Computed values

| Crystal | Symmetry | Case | Method | Remark | Result |
|---|---|---|---|---|---|
| Rb2YIO6 | R-3m | - | r2SCAN | - | distance to the convex hull 27 meV atom⁻¹; crystal binding energy relative to isolated atoms 4.20 eV atom⁻¹; ρ_calc 4.96 g/cm^3; formation energy with SOC -1.797 eV atom⁻¹ |
| α-Sn | Fd-3m | - | HSE06 + spin-orbit coupling | - | ratio of electrical conductivity to relaxation time at room temperature without doping 0.84 ×10¹⁸ per Ω m s; ratio of electrical conductivity to relaxation time at 600 K without doping 3.4 ×10¹⁸ per Ω m s; ratio of electrical conductivity to relaxation time at 900 K without doping 7.3 ×10¹⁸ per Ω m s |
| SrAu₄ | No. 139 | - | r2SCAN | - | formation enthalpy -0.48 eV atom⁻¹ |
| CeRuAsO | No. 129 | - | r2SCAN | - | imaginary dielectric function ε2 (interband only) at 0.5 eV 19; imaginary dielectric function ε2 (interband only) at 0.75 eV 15; imaginary dielectric function ε2 (interband only) at 1 eV 15; imaginary dielectric function ε2 (interband only) at 1.25 eV 11; imaginary dielectric function ε2 (interband only) at 1.5 eV 15; imaginary dielectric function ε2 (interband only) at 2 eV 15 |
| TaPd₁₂Zn₃ | No. 123 | - | r2SCAN | - | real part of the dielectric function at 633 nm -8.4; imaginary permittivity ε″ at 633 nm 32 |
| Hf₃Te | No. 82 | - | r2SCAN | - | V/N 21.9 A^3/atom |
| ZnTa2O6 | P42/mnm | electrons | HSE06 + spin-orbit coupling | - | (S²σ/τ)_max at room temperature 17 ×10¹⁰ W/(m K² s); (S²σ/τ)_max at T = 600 K 38 ×10¹⁰ W/(m K² s); (S²σ/τ)_max at T = 900 K 51 ×10¹⁰ W/(m K² s) |
| InGa₅Sb₃BiAs₂ | No. 6 | - | PET-MAD-S 1.6 (machine-learned potential) | - | isotropic aggregate VS 2.247 km s⁻¹; Debye temperature from elastic wave velocities 244.0 K |
| Pt2GaSn | P21/m | - | r2SCAN | - | orbital-resolved DOS at EF for Pt 5d (eV⁻¹ per Pt atom) 0.19; orbital-resolved DOS at EF for Ga 4s (eV⁻¹ per Ga atom) 0.056; orbital-resolved DOS at EF for Ga 4p (eV⁻¹ per Ga atom) 0.27; orbital-resolved DOS at EF for Sn 5s (eV⁻¹ per Sn atom) 0.066; orbital-resolved DOS at EF for Sn 5p (eV⁻¹ per Sn atom) 0.35 |
| Hf₃NbS₈ | No. 166 | - | r2SCAN+rVV10 | - | V/N 22.1 A^3/atom |
| a-O-La (40 at.% La, balance O) | - | Sn replacing La, average over sites | HSE06 | this method missed its lab check; a learned potential made the glass; only 1 of 6 sites gave a value | vertical charge transition level above the VBM, charge +1 to 0 4.45 eV; vertical (Franck–Condon) +1 → 0 transition level below the CBM 0.36 eV |
| Sr₂Au₆Ga₃ | No. 167 | - | r2SCAN | - | orbital-resolved DOS at EF for Sr 4d (eV⁻¹ per Sr atom) 0.31; orbital-resolved DOS at EF for Au 5d (eV⁻¹ per Au atom) 0.056; orbital-resolved DOS at EF for Ga 4s (eV⁻¹ per Ga atom) 0.037; orbital-resolved DOS at EF for Ga 4p (eV⁻¹ per Ga atom) 0.37 |
| Ba₂HfSe₂S₂ | No. 139 | Hf-on-Ba antisite | r2SCAN+rVV10 with HSE06 band edges | further charges may be stable | (+2/+1) CTL above the VBM 1.38 eV; (+2/+1) CTL below the CBM 0.02 eV; (+1/0) CTL above the VBM 1.40 eV; (+1/0) CTL below the CBM 0.01 eV |
| VMnFe₄Si₂ | No. 166 | - | r2SCAN | - | density of states at the Fermi energy 0.33 per eV per atom |
| ScRhIrZn | No. 47 | - | r2SCAN | - | shear modulus μ 74.0 GPa; Young's modulus E 196 GPa; Poisson coefficient 0.32; ρ_calc 11.4 g/cm^3; K 184 GPa; universal elastic anisotropy (AU) 0.39 |
| MgHfN2 | R-3m | -0.5% uniaxial strain along [0001] | LDA | - | V/N 10.8 A^3/atom |
| V2Co3Ru | Cmmm | - | r2SCAN | - | average partial charge on vanadium by Bader partitioning 0.98 e; average partial charge on cobalt by Bader partitioning -0.43 e; average partial charge on ruthenium by Bader partitioning -0.67 e |
| CuInGeSe₄ | No. 82 | Se vacancy | HSE06 | - | (+2/0) CTL above the VBM 0.13 eV; (+2/0) CTL below the CBM 1.61 eV; (0/−1) CTL above the VBM 1.54 eV; (0/−1) CTL below the CBM 0.19 eV; (−1/−2) CTL above the VBM 1.62 eV; (−1/−2) CTL below the CBM 0.12 eV |
| ZrFeSi₀.₂₅P₀.₇₅ | No. 62 | disordered solid solution | r2SCAN | - | avg. NN spacing (Zr–Si) 2.71 angstrom; avg. NN spacing (Zr–P) 2.69 angstrom; avg. NN spacing (Fe–Si) 2.44 angstrom; avg. NN spacing (Fe–P) 2.42 angstrom |
| NbFeIrAl | No. 216 | - | r2SCAN | - | electronic density of states N(EF) with SO coupling 0.31 per eV per atom; binding energy per atom relative to free atoms (SOC included) 5.80 eV atom⁻¹ |
| RuNi₂Cu₂Al₅ | No. 99 | - | vdW-DF-cx | - | average DOS within approximately ±0.2 eV of the Fermi level 0.279 states/eV per atom |
| Fe6AlGaSi4 | P6/mmm | - | PBEsol | - | average DOS within approximately ±0.4 eV of the Fermi level 0.638 states/eV per atom; near-EF spin polarization -55.02 %; VRH shear modulus G 104.7 GPa; VRH-averaged elastic modulus E 263.6 GPa; single-crystal elastic constant C11 340.2 GPa; single-crystal elastic constant C12 126.8 GPa |
| SrIrP | No. 198 | - | r2SCAN+rVV10 | - | V/N 21.0 A^3/atom |
| Rb₃H₂(BH₄) | No. 36 | - | r2SCAN | - | computed lowest direct bandgap 3.97 eV |
| anti-K2NiF4-type Ca₄As₂O | - | (101) surface, outermost layer half a plane of CaO, subsurface Ca, from the bulk band edges | r2SCAN | - | VBM depth below vacuum 2.80 eV |
| ZnGeO₃ | No. 38 | [010] axis strained uniaxially by +0.8% | r2SCAN | - | strain energy per atom 0.591 meV atom⁻¹; σ_uniaxial (tensile > 0) 1.676 GPa |
| Zr₆NbZn | No. 69 | - | r2SCAN | - | elastic constant C11 140 GPa; elastic constant C12 92.4 GPa; elastic constant C13 61.3 GPa; elastic constant C22 118 GPa; elastic constant C23 88.7 GPa; elastic constant C33 156 GPa |
| BaNi₂In | No. 166 | - | r2SCAN | - | imaginary dielectric function ε2 (interband only) at 0.5 eV 55; imaginary dielectric function ε2 (interband only) at 0.75 eV 17; imaginary dielectric function ε2 (interband only) at 1 eV 9.8; imaginary dielectric function ε2 (interband only) at 1.25 eV 12; imaginary dielectric function ε2 (interband only) at 1.5 eV 15; imaginary dielectric function ε2 (interband only) at 2 eV 13 |
| Mg2GeO4 | Pnma | holes | r2SCAN + spin-orbit coupling | - | (S²σ/τ)_max at room temperature 13 ×10¹⁰ W/(m K² s); (S²σ/τ)_max at T = 600 K 23 ×10¹⁰ W/(m K² s); (S²σ/τ)_max at T = 900 K 26 ×10¹⁰ W/(m K² s) |
| SrBi | No. 194 | - | r2SCAN+rVV10 | - | B0 34 GPa |
| Sc₆CoGa₂ | No. 189 | - | r2SCAN | - | L* value 74; redness (a*) 2; yellowness (b*) 3; chroma C* 4 |
| CeNi₄Al | No. 65 | - | r2SCAN | - | formation enthalpy -0.46 eV atom⁻¹ |